1. cubic VFeSb (space group #216): PET-OMAD-S (machine-learned potential) unit cell volume 187.3 Å³, number of atoms in the cell 12
2. LuZrO3F (space group P21): DFT (r2SCAN) unit cell volume (12 atoms) 148.3 Å³
3. tetragonal MnFe3Pd2Ni2 (space group #99): DFT-PBE unit cell volume 102.9 Å³, number of atoms in the cell 8
4. triclinic Mg2Mn3Si5N10 (space group #1): DFT (r2SCAN) unit cell volume (20 atoms) 211.4 Å³, volume per atom 10.57 Å³
5. tetragonal Mg4Mn2HfO8 (space group #139): r²SCAN+U unit cell volume (30 atoms) 331.2 Å³
6. monoclinic Al32AsP31 (space group #6): DFT (r2SCAN) unit cell volume (64 atoms) 1326 Å³
7. rhombohedral Ca4CdS5 (space group #166): DFT (r2SCAN) unit cell volume (hexagonal axes) 675.3 Å³, number of atoms in the cell 30, volume per atom 22.51 Å³
8. tetragonal MnCrS2 (space group #115): DFT (r2SCAN) unit cell volume (4 atoms) 82.28 Å³